Computed values

BS$_2$ [P2$_1$/c, No. 14] | r2SCAN+rVV10 and r2SCAN | Fröhlich α (holes): 0.327 | hole polaron binding energy: 30 meV | mean energy of the longitudinal polar phonons: 94 meV
CsAgHfF6 [P312], +4.5% shear strain between [1-100] and [11-20] | HSE | wavenumber of the lowest-lying optical phonon at the Brillouin zone centre (negative if imaginary): 33.87 cm^-1
SnCdNa$_2$S$_4$ [C2, No. 5], r2SCAN+rVV10 optimized structure | G₀W₀@PBE | calculated smallest direct gap: 3.31 eV
Ca2ZnBi2 [Ibam] | r2SCAN+rVV10 | optical reflectivity R at 450 nm: 47 % | optical reflectivity R at 550 nm: 45 % | optical reflectivity R at 633 nm: 45 % | optical reflectivity R at 650 nm: 45 %
PdNiSi$_2$ [P2$_1$/m, No. 11] | r²SCAN | highest phonon frequency ω$_{max}$: 411 cm^-1 | mean phonon frequency: 232 cm^-1 | T$_D$ derived from the average phonon frequency: 445 K | largest phonon band gap: 0 cm^-1 | zero-point vibrational energy (ZPVE): 43.2 meV/atom | specific heat capacity at constant volume c$_V$ (T = 298 K): 0.401 kJ/(kg K)
half-Heusler CoZrAs, +2.4% equibiaxial strain in (001) | WC | calculated bandgap: 1.14 eV
TaAgO$_3$ [R$\bar{3}$c, No. 167] | r²SCAN | energy separation between the two highest valence bands: 0.00 eV
CuGeF$_6$ [P$\bar{1}$, No. 2], (111) face, terminated by F over 2 F | r²SCAN | outward shift δz of outer F atoms with respect to mid-slab: 0.11 Å